Computed values

r2SCAN predicts that La8CoRh2Pd (space group P2/m) has a mean Bader charge (La) of 1.01 e, a mean Bader charge (Co) of -1.85 e, a mean Bader charge (Rh) of -2.10 e and a mean Bader charge (Pd) of -1.99 e. r2SCAN gives La6Ir3O (space group Cmc21) a mean Bader charge (La) of 1.34 e, a mean Bader charge (Ir) of -2.21 e and a mean Bader charge (O) of -1.42 e. r2SCAN predicts that AuTi2S4 (space group Fd-3m) has a mean Bader charge (Au) of 0.29 e, a mean Bader charge (Ti) of 1.80 e and a mean Bader charge (S) of -0.97 e. r2SCAN gives EuPtGa (space group Pnma) a mean Bader charge (Eu) of 1.33 e, a mean Bader charge (Pt) of -1.52 e and a mean Bader charge (Ga) of 0.19 e. r²SCAN+rVV10 predicts that Bi2OS2 (space group P4/nmm) has a mean Bader charge (Bi) of 1.58 e, a mean Bader charge (O) of -1.23 e and a mean Bader charge (S) of -0.97 e. r2SCAN predicts that LiCa4B3N6 (space group Im-3m) has a mean Bader charge (Li) of 0.90 e, a mean Bader charge (Ca) of 1.54 e, a mean Bader charge (B) of 2.09 e and a mean Bader charge (N) of -2.22 e. r2SCAN gives Ba13Nb14O42 (space group P-1) a mean Bader charge (Ba) of 1.57 e, a mean Bader charge (Nb) of 2.53 e and a mean Bader charge (O) of -1.33 e. r2SCAN gives Sc3Pd4Sn4 (space group Immm) a mean Bader charge (Sc) of 1.57 e, a mean Bader charge (Pd) of -0.85 e and a mean Bader charge (Sn) of -0.33 e. r²SCAN+rVV10 gives TlAgHgCl5 (space group C2/c) a mean Bader charge (Tl) of 0.78 e, a mean Bader charge (Ag) of 0.85 e, a mean Bader charge (Hg) of 0.90 e and a mean Bader charge (Cl) of -0.51 e. r2SCAN predicts that Mg4RhPtSi2 (space group P-6m2) has a mean Bader charge (Mg) of 1.56 e, a mean Bader charge (Rh) of -2.84 e, a mean Bader charge (Pt) of -3.08 e and a mean Bader charge (Si) of -0.15 e. r2SCAN gives Gd2Fe17C3 (space group R-3m) a mean Bader charge (Gd) of 1.62 e, a mean Bader charge (Fe) of 0.06 e and a mean Bader charge (C) of -1.40 e. r2SCAN gives YbSb2S4 (space group Pnma) a mean Bader charge (Yb) of 1.75 e, a mean Bader charge (Sb) of 1.14 e and a mean Bader charge (S) of -1.01 e. r2SCAN gives K2ZrNb6Cl18 (space group R-3) a mean Bader charge (K) of 0.90 e, a mean Bader charge (Zr) of 2.13 e, a mean Bader charge (Nb) of 1.32 e and a mean Bader charge (Cl) of -0.66 e. r²SCAN+rVV10 predicts that C12H16Cl2CuN4O2 (space group P-1) has a mean Bader charge (N) of -1.29 e, a mean Bader charge (H) of 0.07 e, a mean Bader charge (Cu) of 1.06 e, a mean Bader charge (C) of 0.55 e, a mean Bader charge (O) of -1.16 e and a mean Bader charge (Cl) of -0.65 e. r2SCAN predicts that Ta8Mo (space group I4/mmm) has a mean Bader charge (Ta) of 0.08 e and a mean Bader charge (Mo) of -0.63 e. r2SCAN gives NaCaRh4Ge4 (space group P4/mmm) a mean Bader charge (Na) of 0.83 e, a mean Bader charge (Ca) of 1.44 e, a mean Bader charge (Rh) of -0.58 e and a mean Bader charge (Ge) of 0.02 e.